r²SCAN+rVV10 predicts that TaY₂Te₅ in P-1, No. 2 (remark: the magnetic order is undecided) has a site magnetic moment (max.) of 0.22 μB, a magnetisation μ_0M of 0.01 T, a magnitude of the spin polarization at the Fermi level of 8 % and an energy of the lowest non-ferromagnetic order relative to the ferromagnetic state of 0.0 meV per magnetic atom.

r²SCAN+U predicts that FeLaF₆ in P2₁/m, No. 11 has a site magnetic moment (max.) of 4.05 μB, a magnetisation μ_0M of 0.00 T and an energy of the lowest non-ferromagnetic order relative to the ferromagnetic state of -52.1 meV per magnetic atom.

r2SCAN gives CuCo₃Y₃ in Cmcm, No. 63 a site magnetic moment (max.) of 1.47 μB, a magnetisation μ_0M of 0.00 T, a magnitude of the spin polarization at the Fermi level of 0.00 % and an energy of the lowest non-ferromagnetic order relative to the ferromagnetic state of -45 meV per magnetic atom.

r²SCAN+U+rVV10 gives CoWO₇Se in P-1, No. 2 a site magnetic moment (max.) of 2.50 μB, a magnetisation μ_0M of 0.00 T and an energy of the lowest non-ferromagnetic order relative to the ferromagnetic state of -2 meV per magnetic atom.

r2SCAN predicts that InCoHf₂ in P4/mmm, No. 123 (remark: the magnetic order is undecided) has a site magnetic moment (max.) of 1.49 μB, a magnetisation μ_0M of 0.21 T, a magnitude of the spin polarization at the Fermi level of 7 % and an energy of the lowest non-ferromagnetic order relative to the ferromagnetic state of 2 meV per magnetic atom.

r²SCAN+U gives Cs₃NiO₄ in P2₁/c, No. 14 a site magnetic moment (max.) of 1.33 μB, a magnetisation μ_0M of 0.06 T and an energy of the lowest non-ferromagnetic order relative to the ferromagnetic state of -3.1 meV per magnetic atom.

r²SCAN+U predicts that CuNa₂O₂ in C2/m, No. 12 has a site magnetic moment (max.) of 0.62 μB, a magnetisation μ_0M of 0.00 T and an energy of the lowest non-ferromagnetic order relative to the ferromagnetic state of -9.8 meV per magnetic atom.

r2SCAN gives Sn₈TiZn₇Cu₁₆Se₂₄S₈ in P1, No. 1 (remark: the magnetic order is undecided) a site magnetic moment (max.) of 1.13 μB, a magnetisation μ_0M of 0.02 T and an energy of the lowest non-ferromagnetic order relative to the ferromagnetic state of -1 meV per magnetic atom.

r²SCAN+U gives Ag2NiO3 in C2/m a site magnetic moment (max.) of 1.62 μB, a magnetisation μ_0M of 0.00 T, a magnitude of the spin polarization at the Fermi level of 0.00 % and an energy of the lowest non-ferromagnetic order relative to the ferromagnetic state of -16 meV per magnetic atom.

r2SCAN predicts that GaZnBa in P-6m2, No. 187 (remark: the magnetic order is undecided) has a site magnetic moment (max.) of 0.05 μB, a magnetisation μ_0M of 0.03 T and a magnitude of the spin polarization at the Fermi level of 43 %.

r2SCAN gives BaCoN in Pnma a site magnetic moment (max.) of 1.54 μB and a magnetisation μ_0M of 0.00 T.

r2SCAN predicts that ScZnO in P3, No. 143 (remark: the magnetic order is undecided) has a site magnetic moment (max.) of 0.23 μB, a magnetisation μ_0M of 0.02 T, a magnitude of the spin polarization at the Fermi level of 14 % and an energy of the lowest non-ferromagnetic order relative to the ferromagnetic state of 1 meV per magnetic atom.